Calculated properties

Formula  Case  Functional  Remark  Heat of solution ΔH_sol from the pure element [eV]  Solute-induced volume change [Å³ per solute atom]  Solute magnetic moment [μ_B]
beta-elemental tin  single manganese impurity atom  r2SCAN  it replaces Sn  0.54  -11.0  4.2